According to r2SCAN meta-GGA, HfPtAu2 in Pmmn has a ρλ product along the least favorable axis of 24.3 ×10⁻¹⁶ Ω m².

At the r²SCAN with HSE06 band edges level, the calcium self-interstitial in breyite (calcium metasilicate) (optimal growth conditions for forming the defect) (remark: further charges may be stable) shows a charge-state +2 formation energy (E_F at the VB maximum) of -4.63 eV and a charge-state 0 formation energy (E_F at the VB maximum) of 6.28 eV.

According to HISS, InAl2B2As5(010) surface in Cm (7.5 Å thin film) has a surface electron affinity (EA) of 4.08 eV.

According to r²SCAN+rVV10, BaSr2Pt in Cmcm has an optical reflectivity R at 450 nm of 37 %, an optical reflectivity R at 550 nm of 54 %, an optical reflectivity R at 633 nm of 55 % and an optical reflectivity R at 650 nm of 55 %.

At the r²SCAN+rVV10 level, cubic cesium silver bismuth chloride shows a ρ of 4.29 g/cc, a decomposition energy ΔE_d (compound minus competing phases) of -18 meV atom⁻¹ and a crystal binding energy relative to isolated atoms of 3.14 eV per atom.

According to r2SCAN meta-GGA, ordered Cs0.75Rb0.25HSe in P1 has a polycrystalline P-wave velocity of 2.156 km/s, an isotropic aggregate V_S of 1.092 km/s and a Debye temperature from elastic wave velocities of 113.4 K.

At the r2SCAN meta-GGA level, Sc8C3NS3 in R-3m shows a V_zz(C) of 0.34 ×10²¹ V/m², a carbon electric field gradient (EFG) asymmetry parameter of 0.28, a V_zz(N) of 0.04 ×10²¹ V/m², a V_zz(S) of -1.89 ×10²¹ V/m², a sulfur electric field gradient (EFG) asymmetry parameter of 0.27 and a magnitude of e²qQ/h at the S site of 3.18 MHz.

At the HSE06 hybrid DFT level, a neutral vanadium vacancy in VCrB2 in Amm2 (28-atom supercell, referenced to the pure elements) (remark: doubtful: it includes the strain energy of another functional's geometry) shows a formation enthalpy of 4.14 eV.